Calculated properties

- W₂Co₄NiPt [Cmmm]: r2SCAN meta-GGA unit cell volume 193.1 Å³, number of formula units Z 2, volume per atom 12.07 Å³
- BaPtInSn₂ [Imm2]: SG4 unit cell volume (Z = 2) 262.2 Å³
- WRu [P4/mmm]: PET-OMat-S (machine-learned potential) unit cell volume (Z = 1) 30.05 Å³, volume per atom 15.03 Å³
- Cs2Al2O(AsO4)2 [P-1]: r2SCAN meta-GGA unit cell volume (Z = 1) 266.1 Å³, volume per atom 17.74 Å³
- Sn₅SiAs₆ [Cm]: HSE06+D3(BJ) unit cell volume (Z = 2) 602.5 Å³, volume per atom 25.11 Å³
- CaAu₄Al₂ [I4/mmm]: r2SCAN meta-GGA unit cell volume (Z = 2) 255.4 Å³
- hcp elemental chromium [P6₃/mmc]: DFT (PBEsol) unit cell volume (2 atoms) 22.92 Å³
- Y3Ni7B2 [P63/mmc]: r2SCAN meta-GGA unit cell volume 314.6 Å³, number of formula units Z 2